SrNiCuSi in P-3m1 / r²SCAN / width of hyperbolic range: 0.74 eV / mean interband ε2 from 800 to 2500 nm: 18
Ca2MgPt3Al4 in P-4m2 / r²SCAN / width of hyperbolic range: 0.00 eV / mean interband ε2 from 800 to 2500 nm: 42
Ca2ZnAl6 in C2/m / r²SCAN / width of hyperbolic range: 0.00 eV / mean interband ε2 from 800 to 2500 nm: 51
Y2Pd3Ag2 in C2/m / r²SCAN / width of hyperbolic range: 0.00 eV / mean interband ε2 from 800 to 2500 nm: 33